Calculated properties

| compound | space group | system | method | remark | result |
|---|---|---|---|---|---|
| Ge6SSeTe4 | P3m1, No. 156 | biaxial ε∥ = -3%, (0001) plane | r2SCAN+rVV10 | - | strain energy per atom 14.46 meV per atom; mean biaxial stress (tension positive) -2.855 GPa |
| IrB2 | Pmmn | (100) surface, 4.7 Å film | r2SCAN meta-GGA | - | work function φ 5.77 eV |
| Zr6SnSb2 | P-62m, No. 189 | - | r2SCAN meta-GGA | - | mean imaginary dielectric constant ε₂ due to interband transitions at wavelengths of 800 to 2500 nm 38 |
| K2TaWO6 | Fm-3m | - | r2SCAN+U | - | net magnetization 0.00 μB/atom |
| amorphous S54Ge30Si16 | - | - | r2SCAN+D3 | a learned potential made the glass | formation energy per atom -0.353 eV per atom |
| Sc2InAlC | P4/mmm, No. 123 | - | DFT (PBEsol) | - | softest optical mode frequency at q = 0 (negative if unstable) 106.2 cm⁻¹; phonon-limited in-plane resistivity ρab at 300 K 30.28 μΩ-cm; ρph(300 K) along c 25.30 μΩ-cm; electron-phonon coupling parameter 0.121; electron mean free path λ (300 K) 18.05 nm |
| Rh6GaAl5 | Cmmm, No. 65 | - | r2SCAN meta-GGA | - | imaginary part of the dielectric constant due to interband transitions at 3 eV 12; imaginary part of the dielectric constant due to interband transitions at 5 eV 4.9 |
| C24H28Co2 | P-1, No. 2 | - | r2SCAN+rVV10 | - | 45 component of the elastic stiffness tensor in Voigt notation 0.4 GPa; 46 component of the elastic stiffness tensor in Voigt notation 0.9 GPa; 56 component of the elastic stiffness tensor in Voigt notation 0.4 GPa |
| BaSrMgS3 | Pnma, No. 62 | - | r2SCAN+rVV10 | - | n-type DOS effective mass 0.49 m_e; NC (300 K) 8.5e+18 per cm³; E_CB2 − E_CB1 0.23 eV; hole mass 1.2 m_e; DOS effective mass m*_DOS (holes) 1.3 m_e; effective density of states in the valence band at 300 K 3.9e+19 per cm³ |
| Ba2Sc2(B2O5)(BO3)2 | C2/c, No. 15 | - | HSE06 hybrid DFT | - | high-frequency relative permittivity 3.11; index of refraction 1.76; birefringence Δn 0.035; below-bandgap Fresnel reflectance 0.076; electronic part of the polarisability (αel) 23.1 Å³ per formula unit |
| BaSr2Mn2Si4O14 | C2 | at 600 K | r2SCAN+U | - | percentage ratio of third-order to harmonic forces under classical thermal sampling 20; percent 4-phonon contribution to τ⁻¹ of heat-carrying phonons 12; coherence contribution to lattice thermal conductivity in percent 33 |
| CoSi2(001) contact to Si(001) with Co at half-monolayer coverage and arsenic substituted for silicon at the interface | - | areal density 0.84 × 10¹⁴ cm⁻² | r2SCAN meta-GGA | a nearly equal site gives another shift; an idealized interface; this method failed its lab check | electron barrier change due to interface doping, ΦBn(doped) − ΦBn(clean) -0.12 eV |
| Ca5Bi3 | P63/mcm | - | r2SCAN+rVV10 | - | bulk modulus K 37 GPa |
| Cu(111) on top of brookite-structured TiO2(001) | - | - | r2SCAN+rVV10 | - | interlayer distance at the interface 1.96 Å |
| (110)-oriented ordered Mg0.25Cd0.25Zn0.5Te surface | I-42m, No. 121 | - | r2SCAN+rVV10 | - | γ_surf 0.42 J/m2 |
| SrPtIn4 | Cmcm, No. 63 | - | r2SCAN+rVV10 | - | heat of formation -0.61 eV per atom |
| ZrTeS4 | P2/m, No. 10 | - | DFT-LDA | - | calculated minimum direct band gap 1.029 eV |
| Mg3P2 | Ia-3 | self-trapped electron | r2SCAN meta-GGA | no self-trapped carrier was found | energy gain of the trapped state over the delocalized state 0.00 eV |
| La2CoPtN | P4/mmm, No. 123 | - | r2SCAN meta-GGA | - | electric field gradient Vzz at La -23.9 ×10²¹ V/m²; asymmetry parameter of the electric field gradient at La 0.20; size of the La NMR quadrupolar coupling CQ 119 MHz; highest NQR transition frequency for La 25.4 MHz; electric field gradient Vzz at Co -8.87 ×10²¹ V/m²; asymmetry parameter of the electric field gradient at Co 0.09 |
| Fe2CoNi | R3m | - | MACE-MPA-0 (machine-learned potential) | doubtful: the cell is unstable against strain in DFT | elastic stiffness c44 38.96 GPa; Poisson's ratio (Voigt–Reuss–Hill average) 0.383; polycrystalline longitudinal sound velocity 4.970 km s⁻¹; isotropic aggregate VS 2.164 km s⁻¹; Debye temperature from elastic constants 321.9 K |
| AgAuB2S4 | I-4, No. 82 | - | DFT (PBEsol) | - | mh* (harmonic average over directions) 0.690 m_e |
| LiY2Te3 | Immm, No. 71 | - | r2SCAN+rVV10 | - | DOS at the Fermi level (SOC included) 0.34 per eV per atom |
| Fm-3m PbSe(100) on P-3m1 PtS2(0001) | - | - | r2SCAN+rVV10 | - | work of separation W_sep 0.43 J/m2; minimum interfacial distance 3.33 Å; interface dipole barrier -0.63 eV |
| Ca3HfZr2N6 | C2/m, No. 12 | conduction electrons | r2SCAN+SOC | The undoped crystal's own electrons and holes change the coefficient by 10 μV/K or more up to 10¹⁸ per cm³ at 900 K, and the second set's often at heavier doping and lower temperature too. Those values hang on the gap, and on giving electrons and holes the same relaxation time. r2SCAN usually makes a gap too narrow. HSE06 gives these bands a gap of 1.38 eV | Seebeck coefficient at 300 K and a carrier concentration of 1e+18 cm⁻³ -472 uV/K; Seebeck coefficient at 300 K and a carrier concentration of 1e+19 cm⁻³ -277 uV/K; Seebeck coefficient at 300 K and a carrier concentration of 1e+20 cm⁻³ -109 uV/K; Seebeck coefficient at 300 K and a carrier concentration of 1e+21 cm⁻³ -28 uV/K |